DFT (r2SCAN) run on tetragonal LiGdCl4 [I41/a, no. 88] finished: energy distance to the opposite-spin VBM = 0.02 eV